At the r2SCAN+rVV10 level, amorphous Sb25Ag5Se50Te20 (remark: a learned potential made the glass) shows a vibrational entropy S_vib at 300 K of 5.65 k_B per atom and a zero point energy EZP of 20.2 meV/atom.
At the DFT-r2SCAN level, amorphous Fe34Co28P24Si14 (remark: a learned potential made the glass) shows a vibrational entropy S_vib at 300 K of 3.10 k_B per atom and a zero point energy EZP of 45.2 meV/atom.
At the DFT-r2SCAN level, amorphous Fe39Co25P20B16 (remark: a learned potential made the glass) shows a vibrational entropy S_vib at 300 K of 2.91 k_B per atom and a zero point energy EZP of 51.5 meV/atom.
At the r2SCAN+rVV10 level, B29C65N6 glass (density 2.743 g/cm³) (remark: a learned potential made the glass) shows a vibrational entropy S_vib at 300 K of 0.655 k_B per atom and a zero point energy EZP of 152 meV/atom.
According to r2SCAN+rVV10, Ge37Sb19Se44 glass (remark: a learned potential made the glass) has a vibrational entropy S_vib at 300 K of 4.96 k_B per atom and a zero point energy EZP of 25.4 meV/atom.
At the r2SCAN+rVV10 level, amorphous B50Si50 oxide (remark: a learned potential made the glass; the cells have voids) shows a vibrational entropy S_vib at 300 K of 1.67 k_B per atom and a zero point energy EZP of 117 meV/atom.
According to r2SCAN+rVV10, Si0.89Zr0.11O1.455N0.364 glass (remark: a learned potential made the glass) has a vibrational entropy S_vib at 300 K of 1.64 k_B per atom and a zero point energy EZP of 102 meV/atom.
According to r2SCAN+rVV10, amorphous Hf60Al40 oxynitride with 50% N (remark: a learned potential made the glass) has a vibrational entropy S_vib at 300 K of 2.15 k_B per atom and a zero point energy EZP of 76.7 meV/atom.
According to r2SCAN+rVV10, 90.1SiO2·9.9B2O3 glass (remark: a learned potential made the glass; the cells have voids) has a vibrational entropy S_vib at 300 K of 1.68 k_B per atom and a zero point energy EZP of 109 meV/atom.
According to r2SCAN+rVV10, Ge40Si27Se33 glass (remark: a learned potential made the glass) has a vibrational entropy S_vib at 300 K of 3.96 k_B per atom and a zero point energy EZP of 37.5 meV/atom.
According to r2SCAN+rVV10, Si13C87 glass (density 2.571 g/cm³) (remark: a learned potential made the glass) has a vibrational entropy S_vib at 300 K of 0.805 k_B per atom and a zero point energy EZP of 148 meV/atom.
At the r2SCAN+rVV10 level, amorphous Si30Ge12Te58 (remark: a learned potential made the glass) shows a vibrational entropy S_vib at 300 K of 4.85 k_B per atom and a zero point energy EZP of 31.0 meV/atom.